{"formula": "Zr4Al3C6", "sg": "P6_3/mmc", "case": "paired Al-on-Zr and Zr-on-Al antisites, charge: 0", "xc": "r²SCAN", "formation energy of a pair of neighbouring anti-site defects [eV]": 3.21}
{"formula": "Zr6FeAl2", "sg": "P-62m", "xc": "vdW-DF2", "density of electronic states g(E) within roughly 0.2 eV on either side of the Fermi level [states/eV per atom]": 1.112}
{"formula": "Ba3P14", "sg": "P21/c", "case": "electrons", "xc": "HSE06 with spin–orbit coupling", "S (300 K, doping 1e+18 cm⁻³) [uV/K]": -539, "S (300 K, doping 1e+19 cm⁻³) [uV/K]": -345, "S (300 K, doping 1e+20 cm⁻³) [uV/K]": -184, "S (300 K, doping 1e+21 cm⁻³) [uV/K]": -58}
{"formula": "LiVO(PO4)", "sg": "Pnma", "xc": "r2SCAN+U and HSE06", "static relative permittivity": 9.5}
{"formula": "MnSc2SnO6", "sg": "R3", "case": "at 600 K", "xc": "r2SCAN+U", "50% thermal conductivity accumulation frequency at 100 nm grain size [cm^-1]": 84, "90% thermal conductivity accumulation frequency at 100 nm grain size [cm^-1]": 221}
{"formula": "C15 YbAl2", "xc": "r2SCAN-L", "a-axis length [Å]": 7.792, "experimental value": "a = 7.877 Å (Cu2Mg type)"}
{"formula": "Sr6Bi2AsSe", "sg": "P21/c", "xc": "r2SCAN+rVV10", "V/N [A^3/atom]": 37.5}
{"formula": "Ag4Zn", "sg": "Immm", "xc": "PBEsol", "density of electronic states g(E) within roughly 0.2 eV on either side of the Fermi level [states/eV per atom]": 0.288, "shear modulus (VRH average) [GPa]": 26.41, "E_VRH [GPa]": 73.68, "Poisson's ratio ν_H in the Hill approximation": 0.395, "longitudinal wave velocity of the polycrystalline aggregate [km s⁻¹]": 3.859, "isotropic aggregate V_S [km s⁻¹]": 1.607}
{"formula": "LaMnCuSi2", "sg": "I-4m2", "xc": "r²SCAN", "free-carrier plasma energy without interband screening [eV]": 3.76, "smallest principal Drude plasma energy ħω_p [eV]": 3.65, "energy of the lowest-lying plasmon [eV]": 14.86, "absorptance averaged over the solar spectrum in the opaque limit [%]": 50, "visible light transmittance of a 10 nm film [%]": 24, "spectral width of the hyperbolic regime [eV]": 0.00}
{"formula": "a-Al0.65Ca0.19Si0.16OxNy (N/(N+O) = 0.38)", "xc": "r2SCAN+rVV10", "remark": "a learned potential made the glass; this method failed its lab check; its conductivities tend to be low", "κ_AF at room temperature [W/mK]": 1.20, "thermal diffusivity (300 K) [mm²/s]": 0.534}
{"formula": "La3Ga2Si3", "sg": "Cmcm", "xc": "r²SCAN", "J_s [T]": 0.030, "electron spin polarisation at ε_F [%]": -20}
{"formula": "Sm2O2Te", "sg": "I4/mmm", "xc": "HSE06", "remark": "4f levels left out", "theoretical direct gap E_g^dir [eV]": 2.97, "theoretical band gap including spin-orbit coupling [eV]": 2.01, "theoretical spin-orbit-corrected direct band-gap energy [eV]": 2.68}
{"formula": "LaSi5", "sg": "C2/m", "xc": "r²SCAN", "real part of the dielectric function at 633 nm": 9.7, "ε_2 at 633 nm": 20}
{"formula": "FrY3F10", "sg": "Fm-3m", "xc": "r2SCAN shifted to the HSE06 gap with spin–orbit coupling", "RI (long-wavelength limit)": 1.57, "ε_∞": 2.46, "refractive index at a wavelength of 589 nm": 1.58, "Abbe number": 93, "photon energy hν at the 1 per micron onset of direct absorption [eV]": 8.69, "theoretical absorption threshold measured from the band-gap energy [eV]": 0.09}
{"formula": "ordered Sn0.125Si0.875", "sg": "Amm2", "case": "+0.75% [001] uniaxial strain", "xc": "PBEsol", "strain energy [meV atom⁻¹]": 0.393, "uniaxial normal stress (compression negative) [GPa]": 0.776}
{"formula": "C6H2KN3O7", "sg": "P2_1/m", "xc": "r2SCAN+rVV10", "conduction-band effective mass [m0]": 6.40}
{"formula": "Cs4CaSn3Cl12", "sg": "Im-3m", "xc": "r2SCAN+rVV10", "E_f [eV/atom]": -1.94}
{"formula": "Na2H4InO4Cl", "sg": "P4/nmm", "xc": "HSE06", "theoretical smallest valence-to-conduction band gap at the same k-point [eV]": 5.197}
{"formula": "PtIn2", "sg": "Fm-3m", "case": "-2.4% biaxial strain in the (111) plane", "xc": "LDA", "lowest optical phonon frequency at Γ (imaginary shown as negative) [cm^-1]": 147.4}
{"formula": "IrBiSb", "sg": "P2_1/c", "xc": "r²SCAN", "n(Ir 5d) per atom summed over filled states": 8.1, "centroid of the occupied Ir 5d PDOS (E_F = 0) [eV]": -3.01, "n(Bi 6s) per atom summed over filled states": 1.8, "centroid of the occupied Bi 6s PDOS (E_F = 0) [eV]": -11.09, "n(Bi 6p) per atom summed over filled states": 3.1, "centroid of the occupied Bi 6p PDOS (E_F = 0) [eV]": -3.08}
{"formula": "MgScAl6", "sg": "P4/mmm", "case": "-0.5% biaxial strain in the (001) plane", "xc": "revTPSS", "density of electronic states g(E) within roughly 0.2 eV on either side of the Fermi level [states/eV per atom]": 0.390, "strain energy [meV atom⁻¹]": 0.553, "avg. in-plane stress (+ = tension) [GPa]": -0.914}
{"formula": "PdNi2Ga", "sg": "P4/mmm", "case": "biaxially strained by +0.8% in the (110) plane", "xc": "HSEsol", "V/N [A^3/atom]": 12.6}
{"formula": "NaTc2Br8", "sg": "P-1", "xc": "r2SCAN+rVV10", "NN Tc–Br separation [Å]": 2.44, "NN Na–Br separation [Å]": 2.85}
{"formula": "ThPb3", "sg": "Pm-3m", "xc": "r²SCAN", "E_f [eV/atom]": -0.32}